DFT results

crystal & symmetry & case & functional & remark & result \\
\hline
C3H4FeO5 & Pc, No. 7 & - & HSE06 hybrid DFT & - & theoretical smallest direct band-gap energy Eg,dir 2.93 eV \\
C14H6CoKN2O8 & I4_1/a, No. 88 & - & r2SCAN+rVV10 & - & first-neighbor distance r(C–H) 1.08 Å; first-neighbor distance r(C–O) 1.23 Å; first-neighbor distance r(C–N) 1.33 Å; first-neighbor distance r(Co–N) 1.83 Å; first-neighbor distance r(K–O) 2.65 Å \\
potassium cerium uranium sulfide (K2Ce2US6) & C2/m, No. 12 & - & r2SCAN+rVV10 & - & CBM effective mass 42.00 m_e \\
intermetallic NaMg5 & P6/mmm, No. 191 & - & vdW-DF3-opt2 & - & bulk modulus 25 GPa \\
lithium niobium oxide (LiNb2O5) & Cc, No. 9 & - & r2SCAN meta-GGA & - & total magnetic moment per atom 0.00 μB/atom \\
Sr2Cu(HSeO3)2(SeO3)2 & P-1, No. 2 & Va_Se^×, Wyckoff 2i, x = 0.2, y = 0.55, z = 0.78, selenium-rich growth & r2SCAN meta-GGA & - & formation energy before geometry optimization 8.85 eV; Δμ_tot 0.0 Bohr magnetons \\
HfTi2Se & Cmcm & - & r2SCAN meta-GGA & - & density of states at the Fermi energy 0.57 per eV per atom \\
I4_1/amd YSi2(101) on top of I-42d AgInTe2(110) & - & - & r2SCAN+rVV10 & - & shortest film–substrate distance 2.49 Å; interfacial dipole shift -0.67 eV \\
Sc4MgRh & F-43m & (111) surface & r2SCAN meta-GGA & - & γ_surf 1.16 J/m^2 \\
lanthanum palladium arsenide (La2PdAs2) & P6_3/mmc, No. 194 & (10-12) facet, outermost layer La, subsurface half a plane of Pd and As & r2SCAN+rVV10 & - & tensile surface stress τ averaged over in-plane directions 0.4 N/m \\
CdGa2SnAs4 & I-42m & - & r2SCAN with spin–orbit coupling & The undoped crystal's own electrons and holes change the coefficient by 10 μV/K or more up to 10¹⁹ per cm³ at 600 K and up to 10¹⁹ at 900 K, and the second set's often at heavier doping and lower temperature too. Those values, of which some even have their sign reversed, hang on the gap, and on giving electrons and holes the same relaxation time. r2SCAN usually makes a gap too narrow. HSE06 gives these bands a gap of 0.57 eV & S_undoped(300 K) -289 μV K⁻¹; S_undoped(600 K) -150 μV K⁻¹; S_undoped(900 K) -107 μV K⁻¹ \\
TiPdGe on Si(111) & - & - & r2SCAN meta-GGA & - & specific interface energy γi 0.30 J/m^2 \\